GaIn3Sb4 (Cm, #8) by PET-OMat-S (machine-learned potential) → unit cell volume (16 atoms) 558.1 Å³, volume per atom 34.88 Å³